{"compound": "Be2Zn2Se3Te", "space_group": "#25", "method": "DFT (PBE)", "unit cell volume (8 atoms) [Å³]": 173.7}
{"compound": "La2YAlO6", "space_group": "P4/mmm", "method": "DFT (r2SCAN)", "conventional cell volume (10 atoms) [Å³]": 134.1, "volume per atom [Å³]": 13.41}
{"compound": "MoRu3 intermetallic", "space_group": "#194", "method": "r2SCAN+rVV10", "volume of the unit cell (8 atoms) [Å³]": 110.9}
{"compound": "HgZn3SSe3", "space_group": "#8", "method": "hybrid DFT (HSE06)", "cell volume (16 atoms) [Å³]": 379.7}
{"compound": "C5N4", "space_group": "#161", "method": "rev-vdW-DF2", "unit cell volume (hexagonal axes) [Å³]": 756.6, "number of formula units Z": 6}
{"compound": "Na2Ni3In7 intermetallic", "space_group": "#164", "method": "DFT (r2SCAN)", "cell volume (12 atoms) [Å³]": 261.2}
{"compound": "HfPt5Si", "space_group": "P4/mmm", "method": "DFT (PBEsol)", "unit cell volume [Å³]": 109.1, "number of atoms in the cell": 7, "volume per atom [Å³]": 15.59}
{"compound": "GeSi", "space_group": "#166", "method": "DFT (r2SCAN)", "volume of the unit cell (hexagonal axes) [Å³]": 256.7, "number of formula units Z": 6}
{"compound": "CsLi2BS3", "space_group": "Pnma", "method": "DFT (r2SCAN)", "unit cell volume (28 atoms) [Å³]": 647.6}
{"compound": "YScGaAl3N6", "space_group": "#5", "method": "r2SCAN+rVV10", "unit cell volume [Å³]": 240.7, "number of atoms in the cell": 24}
{"compound": "indium(III) phosphide", "method": "DFT (PBE)", "unit-cell volume [Å³]": 211.1, "number of atoms in the cell": 8}
{"compound": "barium copper phosphide BaCuP", "space_group": "#194", "method": "DFT (r2SCAN)", "volume of the conventional unit cell (6 atoms) [Å³]": 140.0, "volume per atom [Å³]": 23.33}
{"compound": "potassium beryllium arsenide K2Be3As3", "space_group": "#189", "method": "r2SCAN+rVV10", "cell volume (8 atoms) [Å³]": 199.4, "volume per atom [Å³]": 24.92}
{"compound": "Ca2Rh3Zn intermetallic", "space_group": "#166", "method": "SG4", "unit cell volume (hexagonal axes) [Å³]": 312.7, "number of atoms in the cell": 18}
{"compound": "lanthanum phosphide La2P", "space_group": "#58", "method": "GAM", "unit-cell volume (6 atoms) [Å³]": 206.9}
{"compound": "scandium gallium nitride Sc3GaN4", "space_group": "#215", "method": "DFT (LDA)", "cell volume V [Å³]": 105.1, "number of formula units Z": 1}
{"compound": "CdTiN2", "space_group": "I-42d", "method": "MS1", "unit cell volume (16 atoms) [Å³]": 224.9}
{"compound": "carbon", "space_group": "#227", "method": "DFT (r2SCAN)", "cell volume [Å³]": 45.12, "number of atoms in the cell": 8, "volume per atom [Å³]": 5.640}
{"compound": "Ga2AlN2Sb", "space_group": "Cm", "method": "PET-OMat-S (machine-learned potential)", "cell volume [Å³]": 190.5, "number of atoms in the cell": 12, "volume per atom [Å³]": 15.88}
{"compound": "PbBiO2Cl", "space_group": "Cmcm", "method": "PET-MAD-S 1.6+D3(BJ) (machine-learned potential)", "unit cell volume [Å³]": 386.6, "number of formula units Z": 4}
{"compound": "Nb4Pt", "space_group": "R-3m", "method": "PET-OMat-S (machine-learned potential)", "unit cell volume (hexagonal axes, 15 atoms) [Å³]": 265.3, "volume per atom [Å³]": 17.68}
{"compound": "ZrInAl2 intermetallic", "space_group": "#119", "method": "DFT (r2SCAN)", "unit cell volume [Å³]": 151.8, "number of atoms in the cell": 8}
{"compound": "yttrium cobalt arsenide Y2Co5As2", "space_group": "#123", "method": "PET-OMat-S (machine-learned potential)", "cell volume V (Z = 1) [Å³]": 137.4}
{"compound": "VCr2", "space_group": "Fd-3m", "method": "vdW-DF3-opt1", "unit-cell volume [Å³]": 292.7, "number of atoms in the cell": 24}
{"compound": "Ni6Ag2SnPb11 intermetallic", "space_group": "#6", "method": "hybrid DFT (HSE06)", "cell volume V (20 atoms) [Å³]": 445.3}
{"compound": "Ag9Li intermetallic", "space_group": "#47", "method": "DFT (r2SCAN)", "unit-cell volume [Å³]": 170.7, "number of formula units Z": 1}
{"compound": "LISe", "space_group": "#166", "method": "r2SCAN+rVV10", "unit-cell volume (hexagonal axes) [Å³]": 255.8, "number of formula units Z": 3}
{"compound": "YSn intermetallic", "space_group": "#63", "method": "DFT (r2SCAN)", "cell volume [Å³]": 220.3, "number of formula units Z": 4}
{"compound": "lanthanum tungsten nitride La2WN3", "space_group": "#12", "method": "DFT (r2SCAN)", "conventional cell volume (24 atoms) [Å³]": 374.9}
{"compound": "NaCl-type lanthanum antimonide", "method": "DFT (r2SCAN)", "volume of the unit cell (8 atoms) [Å³]": 282.7}
{"compound": "Ti2FeCoAl8", "space_group": "I4/mmm", "method": "AM05", "unit-cell volume (Z = 2) [Å³]": 339.0}
{"compound": "Mg4Au2Zn intermetallic", "space_group": "#166", "method": "DFT (r2SCAN)", "volume of the unit cell (hexagonal axes, Z = 3) [Å³]": 398.6}